DFT results

## K2MnV2O7 [P-421m]
r²SCAN+U and HSE06 results
remark: signs depend on the cell's orientation
d14: 0.9 pC/N
d36: -5.6 pC/N

## Mg2Cd2Te3Se [C2]
r²SCAN+rVV10 and r²SCAN results
remark: signs depend on the cell's orientation
d34: 6.7 pC/N
d36: 4.4 pC/N

## LaYCu2O2S2 [P4mm, #99]
DFT (r2SCAN) results
remark: signs depend on the cell's orientation
d15: -47.8 pC/N
d31: -2.1 pC/N
d33: 2.0 pC/N

## La3FeO6 [Cmc21, #36]
r²SCAN+U and HSE06 results
remark: signs depend on the cell's orientation
d15: 4.5 pC/N
d24: 1.2 pC/N
d31: -0.6 pC/N
d32: -2.0 pC/N
d33: 1.0 pC/N

## ordered SnSe0.25S0.75 [Pm, #6]
r²SCAN+rVV10 and r²SCAN results
remark: signs depend on the cell's orientation
d11: 8.6 pC/N
d12: -1.8 pC/N
d13: -4.7 pC/N
d15: -1.7 pC/N
d24: 0.9 pC/N
d26: 4.1 pC/N

## S4I2O15 [P1]
r²SCAN+rVV10 and r²SCAN results
remark: signs depend on the cell's orientation
d11: -1.5 pC/N
d12: -0.6 pC/N
d13: -0.1 pC/N
d14: -4.4 pC/N
d15: 2.0 pC/N
d16: 5.8 pC/N

## MgSiAsP [I212121, #24]
DFT (r2SCAN) results
remark: signs depend on the cell's orientation
d14: -2.3 pC/N
d25: -2.3 pC/N
d36: -6.2 pC/N

## Ca2W3O8 [Cm, #8]
r²SCAN+U results
remark: signs depend on the cell's orientation
d31: -1.9 pC/N
d32: -0.6 pC/N
d33: 3.1 pC/N
d35: 7.4 pC/N

## ZnGaAlSe4 [I-4]
DFT (r2SCAN) results
remark: signs depend on the cell's orientation
d14: 1.7 pC/N
d15: 0.3 pC/N
d31: 0.2 pC/N
d36: 2.4 pC/N

## Ca2AgBiS4 [Fmm2]
DFT (r2SCAN) results
remark: signs depend on the cell's orientation
d15: 58.5 pC/N
d24: 23.4 pC/N
d31: 7.9 pC/N
d32: -2.9 pC/N
d33: 15.8 pC/N